| formula | symmetry | functional | conventional cell volume [Å³] | number of atoms in the cell |
|---|---|---|---|---|
| Li7O2Cl3 | I4/mmm | r2SCAN | 299.0 | 24 |